HfTi4Ni (P4/mmm) / DFT (r2SCAN) / net moment: 0.00 μB per formula unit
orthorhombic Ga2SrBaSe5 (Pbca, No. 61) / r²SCAN+rVV10 / magnetic moment: 0.00 μB per formula unit
monoclinic Nb2Ca4O9 (P21/c, No. 14) / DFT (r2SCAN) / total magnetic moment per formula unit: 0.00 μB
orthorhombic AlPtNb (Cmcm, No. 63) / DFT (r2SCAN) / net magnetic moment: 0.00 μB/formula unit